Computed values

Crystal, Space group, Method, Remark, Result
AgMgGaTe3 (silver magnesium gallium telluride), "Cm, no. 8", r2SCAN, -, net moment per formula unit 0.00 μB
CoCuAl2, P4/mmm, LAK, other calculations of this phase find no net moment, total spin moment per formula unit 1.16 μB
Hf2VSe6 (hafnium vanadium selenide), "C2/m, no. 12", PBE+D3(BJ), -, total spin moment 1.19 μB/formula unit
ZrRuMnAl intermetallic, "F-43m, no. 216", OFR2, another spin order may be lower, magnetic moment 2.02 μB/formula unit
D8m Mo5Si3, -, HSE06+D3, -, net magnetic moment 0.00 μB/formula unit
Ag5Pb2O6 (silver lead oxide), "P-31m, no. 162", PBEsol, -, net moment per formula unit 0.00 μB
HfZr2VO8 (hafnium zirconium vanadium oxide), "P3m1, no. 156", rev-vdW-DF2, another spin order may be lower, total spin moment 1.00 μB per formula unit
Co2Mn, I4/mcm, PBE, another spin order may be lower, net magnetic moment 2.58 μB/formula unit
Mn4Fe3Ni, P-4m2, OFR2, doubtful; another spin order may be lower, net moment per formula unit 2.43 μB
ZnPtF5, C2/c, r2SCAN, -, net moment 0.00 μB per formula unit
Ag2O5SiZn2, "C2, no. 5", r2SCAN, -, net magnetic moment per formula unit 0.00 μB
Fe7SnAl4 intermetallic, "P-3m1, no. 164", HLE17, another spin order may be lower, magnetic moment per formula unit 16.21 μB
Nb3Ir2SnO, Fd-3m, r2SCAN, -, net magnetic moment 0.00 μB per formula unit
Sr7Ti2O11 (strontium titanium oxide), "C2/m, no. 12", r2SCAN, -, total magnetic moment 0.00 μB/formula unit
Bi3O4Cl, C2/c, r2SCAN+rVV10, -, magnetic moment 0.00 μB per formula unit
Cs2Au2BeAs2 (cesium gold beryllium arsenide), "C2/m, no. 12", r2SCAN, -, magnetic moment 0.00 μB per formula unit
BiCoGaO6, P21, r2SCAN+U+rVV10, the magnetic order is undecided, net magnetic moment 0.50 μB per formula unit
CaMnCl4, P2/c, r2SCAN+U+rVV10, the magnetic order is undecided, total magnetic moment per formula unit 0.00 μB
GeNi3Si5, "P3m1, no. 156", r2SCAN, -, net moment per formula unit 0.00 μB
Ti3GaVSe8 (titanium gallium vanadium selenide), "R3m, no. 160", HSE06, -, total spin moment per formula unit 2.00 μB
Mg3In2S6, R3, r2SCAN+rVV10, -, net magnetic moment per formula unit 0.00 μB
Ge2BrCl3, Pc, optB86b-vdW, -, magnetic moment 0.00 μB per formula unit
CoWN2 (cobalt tungsten nitride), "P63mc, no. 186", PBEsol, not the ground state, magnetic moment 2.30 μB/formula unit
Cd3ClHS3, "Pmn21, no. 31", r2SCAN+rVV10, -, total spin moment 0.00 μB/formula unit